According to r²SCAN with HSE06 band edges, the O_i defect in columbite-type MgNb2O6 (in the growth that favours it most) has a charge-state +1 formation energy (EF at the VB maximum) of 1.20 eV, a charge-state 0 formation energy (EF at the VB maximum) of 2.71 eV, a charge-state -1 formation energy (EF at the VB maximum) of 6.25 eV and a charge-state -2 formation energy (EF at the VB maximum) of 8.55 eV.
According to r²SCAN with HSE06 band edges, the v_V defect in gurimite (Ba3V2O8) (in the growth that favours it most) has a charge-state +2 formation energy (EF at the VB maximum) of -1.18 eV, a charge-state 0 formation energy (EF at the VB maximum) of 3.86 eV, a charge-state -1 formation energy (EF at the VB maximum) of 6.85 eV and a charge-state -2 formation energy (EF at the VB maximum) of 10.61 eV.
According to r²SCAN with HSE06 band edges, the N_O defect in AgGeSbO5 in No. 15 (site 8f at 0.11 0.2 0.62, in the growth that favours it most) has a charge-state -1 formation energy (EF at the VB maximum) of 5.17 eV.
According to r²SCAN with HSE06 band edges, interstitial H in Ga2S3 in Imm2 (in the growth that favours it most) has a charge-state +1 formation energy (EF at the VB maximum) of -0.24 eV and a charge-state -1 formation energy (EF at the VB maximum) of 3.49 eV.
At the r²SCAN+rVV10 with HSE06 band edges level, the N_Se defect in hafnium selenide HfSe3 in No. 11 (site 2e at 0.61 0.25 0.83, in the growth that favours it most) shows a charge-state +1 formation energy (EF at the VB maximum) of 2.91 eV, a charge-state 0 formation energy (EF at the VB maximum) of 2.82 eV and a charge-state -1 formation energy (EF at the VB maximum) of 3.20 eV.
At the r²SCAN with HSE06 band edges level, the Os_Mg defect in lithium magnesium osmium hydride LiMg4Os2H13 in No. 194 (site 4e at 0 0 0.15, in equilibrium with the phases into which the crystal would decompose) (remark: further charges may be stable) shows a charge-state +4 formation energy (EF at the VB maximum) of -1.33 eV, a charge-state +3 formation energy (EF at the VB maximum) of -0.27 eV, a charge-state +2 formation energy (EF at the VB maximum) of 1.30 eV, a charge-state +1 formation energy (EF at the VB maximum) of 3.03 eV, a charge-state 0 formation energy (EF at the VB maximum) of 5.06 eV and a charge-state -1 formation energy (EF at the VB maximum) of 7.98 eV.
At the r²SCAN+rVV10 with HSE06 band edges level, the N_Se defect in Ag2Ga2TeSe3 in No. 5 (site 2b at 0 0.26 0.5, in the growth that favours it most) shows a charge-state 0 formation energy (EF at the VB maximum) of 2.96 eV and a charge-state -1 formation energy (EF at the VB maximum) of 2.99 eV.
According to r²SCAN with HSE06 band edges, the Zn_Cu defect in silver copper oxide AgCu3O2 in No. 166 (in the growth that favours it most) (remark: further charges may be stable) has a charge-state +1 formation energy (EF at the VB maximum) of 0.57 eV and a charge-state 0 formation energy (EF at the VB maximum) of 1.90 eV.
At the r²SCAN+rVV10 with HSE06 band edges level, Sb on Se's site in CuP2Se in Pbca (in the growth that favours it most) (remark: further charges may be stable) shows a charge-state 0 formation energy (EF at the VB maximum) of 2.06 eV and a charge-state -1 formation energy (EF at the VB maximum) of 2.12 eV.
At the r²SCAN+rVV10 with HSE06 band edges level, the N_S defect in Ag2In2Se3S in No. 5 (in the growth that favours it most) shows a charge-state +1 formation energy (EF at the VB maximum) of 3.93 eV, a charge-state 0 formation energy (EF at the VB maximum) of 3.41 eV and a charge-state -1 formation energy (EF at the VB maximum) of 4.03 eV.
According to r²SCAN+rVV10 with HSE06 band edges, Pm on Ba's site in Ba3P2Se8 in P21/c (site 4e at 0.08 0.01 0.15, in the growth that favours it most) (remark: further charges may be stable) has a charge-state +1 formation energy (EF at the VB maximum) of 0.16 eV and a charge-state -1 formation energy (EF at the VB maximum) of 3.64 eV.
According to r²SCAN with HSE06 band edges, C on O's site in PbB4O7 in Pmn21 (site 4b at 0.22 0.87 0.32, in the growth that favours it most) (remark: further charges may be stable) has a charge-state +1 formation energy (EF at the VB maximum) of 3.22 eV, a charge-state 0 formation energy (EF at the VB maximum) of 4.19 eV and a charge-state -1 formation energy (EF at the VB maximum) of 6.14 eV.